BaMg5Ga2 [Immm] was studied in r2SCAN meta-GGA, where its bulk modulus K equals 39 GPa.
Within PBEsol+DMFT, Ta₆Nb [C2/m, monoclinic] is found to have a largest long-lived d-shell local moment in the paramagnetic state of 0.123 μB, an instantaneous d-shell moment (maximum over sites) of 1.730 μB and a quasiparticle mass enhancement factor m*/m_b of 1.017.
Within SevenNet-0 (machine-learned potential), CaOsO4 [I41/a] is found to have a Hill shear modulus of 36.16 GPa, a modulus of elasticity (Hill average) of 94.01 GPa, a ν (Hill average) of 0.300, a longitudinal wave speed c_L in a polycrystal of 4.596 km/s, a v_t (polycrystal) of 2.457 km/s and a Debye characteristic temperature from elastic data of 342.3 K.
Hg₂Zn₂TeSe₃ [C2, monoclinic] was studied in r2SCAN+rVV10, where its heat of formation equals -0.5 eV/atom.
MgRh₂CuB [P4/mmm, tetragonal] was studied in r2SCAN meta-GGA, where its EFG V_zz (Mg) equals -0.88 ×10²¹ V/m², its η of the EFG at Mg equals 0.00, its absolute value of the nuclear quadrupole coupling constant of magnesium equals 4.22 MHz, its highest Mg NQR frequency equals 1.27 MHz, its EFG V_zz (Rh) equals 7.35 ×10²¹ V/m² and its η of the EFG at Rh equals 0.21.
Within r2SCAN+rVV10, the La₂O₃(0001)/Pt(111) interface (remark: this method failed a lab check: a work of adhesion's change between two substrates) is found to have a Young's contact angle of 110 degrees.
Rb₆Ge₂O₇ [P2₁/c, monoclinic] was studied in r2SCAN meta-GGA, where its energy spacing of the two uppermost valence bands equals 0.00 eV.
Within r2SCAN+rVV10 with HSE06 band edges, WS₂/MoSeS bilayer is found to have a conduction band offset (WS₂ relative to MoSeS) of 0.551 eV.
NbVO₅ [Pnma, orthorhombic] was studied in a fit to the RPA's screening (on r2SCAN's bands), where its reciprocal screening length equals 1.18 Å⁻¹.
Within HSE06+D3, C₁₈H₄Cl₄P₄S₄ [P1̄, triclinic] (remark: doubtful: the cells may differ in a second way, such as a distortion that only some of them made, so their differences needn't come from the stated change) is found to have a calculated band gap of 1.6 eV.
Within r2SCAN+U, Na2BaCoV2O8 [P-3] is found to have a stiffness matrix element C15 of -1.3 GPa.
ZnTe(110) contacted by WB₂ was studied in r2SCAN meta-GGA, where its specific interface energy γ_i equals 2.02 J/m2.
Within r2SCAN+rVV10, Ba2PmPaS6 [P21/c] is found to have a heat of formation of -2.3 eV/atom.
BiCdO₂Cl [P2₁/m, monoclinic] was studied in revTPSS, where its heat of formation equals -1.2 eV/atom.
Within r2SCAN meta-GGA, Sc₄Hf₃TaN₈ [R3̄m, rhombohedral] is found to have a bulk modulus K of 252 GPa.
La₂Si₃O₉ [P6₃/m, hexagonal] was studied in r2SCAN meta-GGA, where its Debye-averaged speed of sound equals 3.08 km/s, its maximum speed of sound in any direction equals 5.16 km/s, its min. single-crystal sound speed (all directions) equals 2.49 km/s, its longitudinal acoustic impedance of the polycrystalline aggregate equals 20.6 MRayl and its Cahill–Watson–Pohl κ_L,min at T = 300 K equals 0.89 W/(m K).
C₂₁H₁₅BrO [P1̄, triclinic] was studied in r2SCAN+rVV10, where its hull distance equals 208 meV atom⁻¹, its cohesive energy (E_coh) equals 5.30 eV/atom and its density ρ equals 1.58 g/cm^3.
Hf2Ti4Al3C3 [C2/c] was studied in r2SCAN meta-GGA, where its stiffness matrix element C46 equals 0.5 GPa.
Within DFT (PBEsol), tin replacing indium (site 2 of 2) in La₉In₃N₂ [P3̄m1, trigonal] (substituted fraction x = 1/6) is found to have a substitution energy E_sub of -0.7 eV.
F on Te's site in SnTe [Pnma] (in the growth that favours it most) was studied in r2SCAN+rVV10 with HSE06 band edges, where its defect formation energy with E_F halfway between the VBM and CBM equals 1.02 eV.
Within r2SCAN+rVV10, a-Sb–Se (15 at.% Sb and 85 at.% Se) (remark: a learned potential made the glass) is found to have a phonon heat capacity C_v(500 K) in the harmonic approximation of 0.288 J g⁻¹ K⁻¹ and a phonon heat capacity C_v(600 K) in the harmonic approximation of 0.289 J g⁻¹ K⁻¹.
Within r2SCAN+rVV10, the MgHg₂CdTe₄ (102) surface [I4̄2m, tetragonal] is found to have a surface energy γ of 0.3 J/m2.
Silicon replacing aluminum in wurtzite AlAs was studied in r2SCAN with HSE06 band edges, where its (+/0) charge transition level above the VBM equals 2.04 eV, its (+/0) charge transition level below the CBM equals 0.35 eV, its (0/-) charge transition level above the VBM equals 2.07 eV and its (0/-) charge transition level below the CBM equals 0.32 eV. Measurements on AlAs (F-43m) find a defect level below the conduction band of 70 meV (for Si, donor, approximate value, photoluminescence and cathodoluminescence).
RbScO2 [P63/mmc] was studied in r2SCAN meta-GGA, where its shear modulus G equals 63.0 GPa, its E equals 158 GPa, its Poisson ratio equals 0.25, its density ρ equals 4.61 g/cm^3, its incompressibility K equals 106 GPa and its A^U equals 0.68.
A neutral missing oxygen atom in Gd2S3-type Sc₂O₃ (4c site (0.36, 0.25, 0.56), under O-rich conditions) was studied in r2SCAN meta-GGA, where its formation energy before relaxation equals 6.63 eV and its variation of the total magnetic moment equals 0.0 μB.
Within r2SCAN meta-GGA, Na₂MgTeS₄ [Imma, orthorhombic] is found to have an avg. Bader charge (Na) of 0.86 e, an avg. Bader charge (Mg) of 1.71 e, an avg. Bader charge (Te) of 1.31 e and an avg. Bader charge (S) of -1.18 e.
Within r2SCAN meta-GGA, Pd₃Cu₅ [Cmmm, orthorhombic] is found to have a plasma frequency ω_p of 6.34 eV, an rms electron group velocity at E_F of 7.72 ×10⁵ m/s, a ρλ of 10.1 ×10⁻¹⁶ Ω m², an ω_p,min of 6.22 eV, a plasma frequency along the direction where it is highest of 6.43 eV and a resistivity × MFP along the best axis of 9.99 ×10⁻¹⁶ Ω m².
Ca₈Au₂Bi [C2/m, monoclinic] was studied in r2SCAN meta-GGA (remark: elastically unstable), where its stiffness matrix element C46 equals 0.9 GPa.
Ti₂Ir₂Au [P4/mbm, tetragonal] was studied in r2SCAN meta-GGA, where its maximum ρλ over the transport axes equals 14.5 ×10⁻¹⁶ Ω m².
Within r2SCAN+rVV10, RbLi₂I₃ [Pmn2₁, orthorhombic] is found to have a shear modulus G of 4 GPa and an E of 11 GPa.
Within r2SCAN+rVV10, Cs₂KPb₂Cl₇ [I4/mmm, tetragonal] is found to have an average volume per atom of 36 Å³/atom.
Within r2SCAN meta-GGA, the (001) surface of CaIr2ZnSi [P4/nmm] (ending in Ir over Ca) is found to have a WF of 3.9 eV.